We ran r2SCAN on Hf1 Os4 Sc2 Ti1 [I4/mmm] and found that its volume of the conventional unit cell (16 atoms) is 257.3 Å³.
When Ba2PbBr3I3 [P-62m] is calculated with PET-OMat-S+D3(BJ) (machine-learned potential), the volume of the conventional unit cell (9 atoms) is 314.7 Å³.